Ag2HgGeSe2S2 (C2), interstitial H by the study of a defect (r2SCAN+rVV10, against HSE06's band edges) → mid-gap defect formation energy in the most favourable chemical-potential limit 0.88 eV
MgIn2SnAs4 (I-42m), V on In's site by the study of a defect (r2SCAN+rVV10, against HSE06's band edges) → mid-gap defect formation energy in the most favourable chemical-potential limit 1.20 eV